Computed values

Mn2WSe4 (P1, No. 1)
functional: DFT (r2SCAN)
net magnetic moment: 0.00 μB per formula unit

NbXe8I7F56 (I4, No. 79)
functional: r2SCAN+rVV10
net moment: 0.00 μB/formula unit

BaAu2S2 (I41/amd)
functional: r2SCAN+rVV10
net moment per formula unit: 0.00 μB

Co3Cu4 (R3)
functional: DFT-PBEsol
remark: another spin order may be lower
magnetic moment per formula unit: 4.55 μB